At the HSE06 level, the (110) surface of ZnMnSi2O6 in C2/c (ending in O over Mn, from the bulk band edges) shows a surface EA of 3.09 eV.
According to r²SCAN, AlPd$_4$Sc$_2$Y in R-3m has a real dielectric function ε$_1$(633 nm) of -5.5 and an imaginary dielectric function ε$_2$(633 nm) of 10.
At the r2SCAN shifted to the HSE06 gap level, SrAg2TeO6 in P21/c shows a static index of refraction (electronic only) of 3.01, a high-frequency dielectric constant of 9.07, a refractive index at 589 nm of 2.09, a birefringence in the long-wavelength limit of 1.741, a refractive-index anisotropy at 589 nm of 0.819 and a lowest photon energy with direct absorption coefficient α$_{dir}$ ≥ 1 μm⁻¹ of 1.74 eV.
At the r²SCAN level, AgYGe$_2$ in P2$_1$/m shows an average QTAIM atomic volume of Y of 16.7 Å³, an average QTAIM atomic volume of Ag of 19.4 Å³ and an average QTAIM atomic volume of Ge of 22.6 Å³.